We ran r²SCAN+rVV10 on amorphous As48Ga17Se35 (remark: a learned potential made the glass; the alloy has partly unmixed; this method failed its lab check; its conductivities tend to be low) and found that its kAF (T = 100 K) is 0.155 W/m-K, its kAF (T = 150 K) is 0.167 W/m-K, its kAF (T = 200 K) is 0.173 W/m-K, its kAF (T = 250 K) is 0.176 W/m-K, its kAF (T = 400 K) is 0.179 W/m-K and its kAF (T = 500 K) is 0.180 W/m-K.
We ran r²SCAN+rVV10 on Zr₀.₅₄Ta₀.₂₇Ti₀.₁₉O₂.₁₃₅ glass (remark: a learned potential made the glass; this method failed its lab check; its conductivities tend to be low) and found that its kAF (T = 600 K) is 1.08 W/m-K.
When amorphous Hf85Zr9Sc6 oxynitride with 50% N is calculated with r²SCAN+rVV10 (remark: a learned potential made the glass; this method failed its lab check; its conductivities tend to be low), the kAF (T = 100 K) is 0.410 W/m-K, the kAF (T = 150 K) is 0.558 W/m-K, the kAF (T = 200 K) is 0.674 W/m-K, the kAF (T = 250 K) is 0.760 W/m-K, the kAF (T = 400 K) is 0.901 W/m-K and the kAF (T = 500 K) is 0.945 W/m-K.
We ran r²SCAN+rVV10 on Ta₀.₈₇Zr₀.₁₃O₂.₄₃₅ glass (remark: a learned potential made the glass; this method failed its lab check; its conductivities tend to be low) and found that its kAF (T = 600 K) is 0.823 W/m-K.
We ran r²SCAN+rVV10 on amorphous Zn54Mg27Al19 oxide (remark: a learned potential made the glass; this method failed its lab check; its conductivities tend to be low) and found that its kAF (T = 600 K) is 1.02 W/m-K.
We ran r²SCAN+rVV10 on Ta₀.₅₈Bi₀.₃₄Ti₀.₀₈O₂.₁₂ glass (remark: a learned potential made the glass; this method failed its lab check; its conductivities tend to be low) and found that its kAF (T = 600 K) is 0.700 W/m-K.
We ran r²SCAN+rVV10 on SiCaOxNy glass (Si:Ca = 53:47, O:N = 63:37) (remark: a learned potential made the glass; this method failed its lab check; its conductivities tend to be low) and found that its kAF (T = 600 K) is 1.07 W/m-K.
We ran r²SCAN+rVV10 on Ta₀.₅₈Y₀.₃₄Zr₀.₀₈O₂.₁₂ glass (remark: a learned potential made the glass; this method failed its lab check; its conductivities tend to be low) and found that its kAF (T = 600 K) is 0.902 W/m-K.